Computed values

Crystal	Symmetry	System	Method	Result
tetragonal Al2AgTa	P4/mmm, #123	-	r2SCAN	distance to the convex hull 137 meV per atom; cohesive energy (E_coh) 4.63 eV per atom; Fermi-level density of states 0.24 per eV per atom; γ_band 2.24 mJ/(mol K²); calculated density 8.85 g/cm^3; ΔH_f (incl. SOC) -0.128 eV per atom
tetragonal IrCo3	I4/mmm, #139	-	r2SCAN	distance to the convex hull 18 meV per atom; cohesive energy (E_coh) 5.31 eV per atom; Fermi-level density of states 0.73 per eV per atom; γ_band 6.84 mJ/(mol K²); calculated density 12.76 g/cm^3; ΔH_f (incl. SOC) 0.018 eV per atom
triclinic ZnHg2RbF8	P-1, #2	-	r2SCAN	distance to the convex hull 73 meV per atom; cohesive energy (E_coh) 2.79 eV per atom; Fermi-level density of states 0.25 per eV per atom; γ_band 7.1 mJ/(mol K²); calculated density 6.00 g/cm^3; ΔH_f (incl. SOC) -1.939 eV per atom
Sr2SiN2	Cmce	-	r2SCAN	distance to the convex hull 108 meV per atom; cohesive energy (E_coh) 4.58 eV per atom; Fermi-level density of states 0.05 per eV per atom; γ_band 0.60 mJ/(mol K²); calculated density 4.22 g/cm^3
orthorhombic CoMn	Pmm2, #25	-	r2SCAN	distance to the convex hull 294 meV per atom; cohesive energy (E_coh) 3.87 eV per atom; Fermi-level density of states 0.61 per eV per atom; γ_band 2.86 mJ/(mol K²); calculated density 7.62 g/cm^3
orthorhombic Zn5AuPt6	Immm, #71	-	r2SCAN, harmonic	S_vib(298 K, r2SCAN) 472 J/(mol K); highest q = 0 phonon frequency from the analytic part of the r2SCAN dynamical matrix 210 cm-1; wavenumber of the largest imaginary mode at the r²SCAN level (written as negative, 0 if absent) 0 cm-1; r2SCAN frequency of the lowest optical mode at Γ (negative values denote imaginary frequencies) 62 cm-1; r2SCAN phonon frequency averaged over all modes 129 cm-1; E_ZPE (r2SCAN) 24.0 meV per atom
tetragonal V2B	I4/mcm, #140	at 20 GPa	PBEsol+DMFT	γ 4.818 mJ/(mol K²)
BaPtIn4	Pmma	-	r2SCAN	distance to the convex hull 53 meV per atom; cohesive energy (E_coh) 3.47 eV per atom; Fermi-level density of states 0.28 per eV per atom; γ_band 3.90 mJ/(mol K²); calculated density 8.29 g/cm^3; ΔH_f (incl. SOC) -0.578 eV per atom